crystal & space group & system & method & result \\
\hline
CaFe$_2$Si$_2$ & No. 139 & (101) face, film thickness 10.8 Å & GGA-PBEsol & electron work function 4.54 eV \\
SrLaAlTiO6 & P4mm & - & r²SCAN & enthalpy of formation -3.52 eV per atom \\